Calculated properties

half-Heusler MnNiSb (space group F-43m) | r2SCAN | lightness (L*) 69 | redness (a*) -2 | colour coordinate b* -6 | CIELAB chroma C* 6
4H-SiC covered by a-Sm0.9Si0.1O1.55 | r2SCAN with hybrid band edges (remark: a learned potential made the glass; this method failed a lab check: barrier for electrons; 4f levels left out) | conduction band discontinuity (Sm0.9Si0.1O1.55 relative to 4H-SiC) 0.27 eV
GeSe glass (atomic ratio Ge:Se = 33.3:66.7) | r2SCAN+rVV10 (remark: a learned potential made the glass; this method failed its lab check; its conductivities tend to be low) | κAF at 600 K 0.159 W m⁻¹ K⁻¹
InGaSeS (space group P-3m1), at 600 K | r2SCAN+rVV10 | median heat-carrier speed in the most thermally conductive direction 1.6 km/s | median lifetime of heat-carrying phonons along the direction of highest thermal conductivity 15 ps
Pt4GaSn (space group P4/mmm) | PBEsol | stiffness matrix element C33 193.6 GPa | stiffness matrix element C44 48.45 GPa | ν_VRH 0.403
Fe3PbSn2 (space group P6/mmm) | optPBE-vdW (remark: not the ground state) | formation enthalpy 0.14 eV atom⁻¹
Ga2Al5P4As3 (space group R3m) | PBEsol | effective mass of electrons 0.33 m₀
minyulite (KAl2(PO4)2(OH)·4H2O) | r2SCAN+rVV10 | vibrational free energy F_vib at T = 50 K 166 meV atom⁻¹ | vibrational free energy F_vib at T = 100 K 165 meV atom⁻¹ | vibrational free energy F_vib at T = 200 K 160 meV atom⁻¹ | vibrational free energy F_vib at T = 298 K 150 meV atom⁻¹ | vibrational free energy F_vib at T = 600 K 94 meV atom⁻¹ | vibrational free energy F_vib at T = 1000 K -24 meV atom⁻¹
LaMgAg2 (space group P63/mmc) | r2SCAN | Mg–Ag nearest-neighbor distance 2.90 Å | La–Ag nearest-neighbor distance 3.12 Å
Fe3CoMn2 (space group P4/mmm) | LDA | net magnetic moment μ 0.00 μB per atom
ZrTi4Te10 (space group P-3m1) | r2SCAN+D3(BJ) | average DOS within approximately ±0.4 eV of the Fermi level 0.452 states/eV per atom | polycrystalline shear modulus in the Voigt-Reuss-Hill approximation 21.93 GPa | Young's modulus (Voigt–Reuss–Hill average) 53.50 GPa | stiffness matrix element C11 82.33 GPa | stiffness matrix element C12 19.25 GPa | stiffness matrix element C13 14.48 GPa
BiInS2 (space group C2/c) | HSE06 with spin–orbit coupling | ni(300 K) 3e+21 per cm³ | ni(600 K) 3e+21 per cm³ | ni(900 K) 3e+21 per cm³
tetradymite-type Sb2Te2Se (space group R-3m), at 300 K | r2SCAN+rVV10 | third-order force as a percentage of the second-order force for classical thermal displacements 19 | % of heat-carrying phonon scattering from 4ph processes 10 | percentage contribution of tunneling to thermal conductivity 9
ordered MgTe0.8Se0.2 (space group P3m1), Se vacancy, site 1b at 1/3 2/3 0.02 | HSE06 | (2+/0) CTL above the VBM 1.71 eV | (2+/0) CTL below the CBM 1.00 eV
BiScSe2 (space group R-3m) | r2SCAN+rVV10 | principal EFG component Vzz at the Bi site 64.5 ×10²¹ V/m² | Bi-site field-gradient asymmetry parameter 0.00 | Bi quadrupolar coupling constant CQ (absolute value) 659 MHz | highest nuclear quadrupole resonance frequency of bismuth 110 MHz | principal EFG component Vzz at the Sc site -1.02 ×10²¹ V/m² | Sc-site field-gradient asymmetry parameter 0.00
Y2InGe (space group P21/m) | r2SCAN | intensity reflection coefficient at 450 nm 45 % | intensity reflection coefficient at 550 nm 42 % | intensity reflection coefficient at 633 nm 40 % | intensity reflection coefficient at 650 nm 41 %
CaAlO(BO3) (space group Ccc2), Mg on Al's site | r2SCAN with HSE06 band edges (remark: further charges may be stable) | (0/-) CTL above the VBM 2.38 eV | (0/-) CTL below the CBM 4.21 eV
YInMo2O8 (space group P-3m1) | r2SCAN+U | mean Y Bader volume 12.7 Å³ | mean In Bader volume 27.6 Å³ | mean Mo Bader volume 11.3 Å³ | mean O Bader volume 19.3 Å³
ScPd (space group Cmmm) | HSE12s | calculated bandgap energy 0.00 eV [experiment: ScPd (CsCl type, Pm-3m): band gap = 0 eV (a metal, no gap)]
CsAuCl2 (space group P63/mmc) | HSE06 | calculated bandgap energy 4.98 eV
Sc2P3N7 (space group P-421m) | r2SCAN | highest linear electro-optical (Pockels) coefficient 0.26 pm/V | largest product of the cubed refractive index and the Pockels coefficient 3.27 pm/V | maximum electro-optic figure of merit n³r/ε (ε along the field) 0.25 pm/V
ScVB4 (space group P6/mmm) | rev-vdW-DF2 | formation enthalpy -0.87 eV atom⁻¹
orthorhombic Ag2O3(110) covered by cubic Rb2Se(110) | r2SCAN+rVV10 with HSE06 band edges | VBO (Rb2Se relative to Ag2O3) 0.35 eV | CBO (Rb2Se relative to Ag2O3) 1.28 eV
AgInGa2 (space group P4/mmm), Zn substituting for Ag, 1 in 8 | PBEsol (remark: doubtful) | substitution energy 0.14 eV
BaV13O18 (space group P-1) | r2SCAN+U | principal EFG component Vzz at the Ba site -4.96 ×10²¹ V/m² | Ba-site field-gradient asymmetry parameter 0.36 | Ba quadrupolar coupling constant CQ (absolute value) 28.3 MHz | highest nuclear quadrupole resonance frequency of barium 14.5 MHz
Cu2MgSiSe2S2 (space group Fmm2) | r2SCAN (remark: signs depend on the cell's orientation) | SHG tensor component d33 8.75 pm/V | SHG tensor component d32 6.48 pm/V | SHG tensor component d31 -3.90 pm/V
Zr2Au3Al2 (space group C2/m) | r2SCAN | principal EFG component Vzz at the Zr site 0.83 ×10²¹ V/m² | Zr-site field-gradient asymmetry parameter 0.26 | Zr quadrupolar coupling constant CQ (absolute value) 3.54 MHz | highest nuclear quadrupole resonance frequency of zirconium 1.05 MHz | principal EFG component Vzz at the Al site 1.08 ×10²¹ V/m² | Al-site field-gradient asymmetry parameter 0.73
cubic HfO2(110)/cubic SrZrO3(110) stack | r2SCAN+rVV10 | work of separation (WoS) 2.14 J/m² | minimum atom–atom distance between film and substrate 1.99 Å | dipole potential step across the interface -0.0273 eV
Ba2SrS3 (space group P-3m1) | PBEsol+D3(BJ) | effective mass of electrons 0.39 m₀
Zr3O (space group R32) | r2SCAN | vibrational free energy F_vib at T = 50 K 42 meV atom⁻¹ | vibrational free energy F_vib at T = 100 K 40 meV atom⁻¹ | vibrational free energy F_vib at T = 200 K 26 meV atom⁻¹ | vibrational free energy F_vib at T = 298 K 2 meV atom⁻¹ | vibrational free energy F_vib at T = 600 K -111 meV atom⁻¹ | vibrational free energy F_vib at T = 1000 K -319 meV atom⁻¹
MoSi2-type Zr2Pd (space group I4/mmm) | r2SCAN | N_4d(EF) of Zr in states/(eV·Zr atom) 0.65 | N_4d(EF) of Pd in states/(eV·Pd atom) 0.23
NaNO (space group P21/c) | r2SCAN | m* of holes at 5° from the c-axis 4.3 m₀ | hole eff. mass (b direction) 9.9 m₀ | hole effective mass at 5° from the a* axis 10 m₀